Computed values

K2Cu2GeS4 (space group C222, orthorhombic); HSE06 hybrid DFT; calculated smallest valence-to-conduction band separation at the same k-point 2.45 eV; volumetric mass density 3.17 g/cm^3; E_hull (compound itself excluded from the hull) 57 meV atom⁻¹
Cs4Mo2O7(O2) (space group P1, triclinic); r2SCAN+U; calculated smallest valence-to-conduction band separation at the same k-point 2.35 eV
Fe2V4O13 (iron vanadium oxide) (space group P21/c, monoclinic); r2SCAN+U; calculated smallest valence-to-conduction band separation at the same k-point 2.63 eV
LiNbPtZn intermetallic (space group F-43m, cubic); HSE06 hybrid DFT; calculated smallest valence-to-conduction band separation at the same k-point 1.32 eV
ordered Na0.2Li0.8F (space group I4/m, tetragonal); HSE06 hybrid DFT; calculated smallest valence-to-conduction band separation at the same k-point 10.44 eV; volumetric mass density 2.67 g/cm^3; E_hull (compound itself excluded from the hull) 40 meV atom⁻¹
ScNbN2 (scandium niobium nitride) (space group P63/mmc, hexagonal); r2SCAN meta-GGA; calculated smallest valence-to-conduction band separation at the same k-point 0.06 eV
K2PtBr6 (potassium platinum bromide) (space group I4/m, tetragonal); HSE06 hybrid DFT; calculated smallest valence-to-conduction band separation at the same k-point 2.37 eV
Ac2MnFeO6 (actinium manganese iron oxide) (space group P-1, triclinic); HSE06 hybrid DFT; calculated smallest valence-to-conduction band separation at the same k-point 2.79 eV; volumetric mass density 8.72 g/cm^3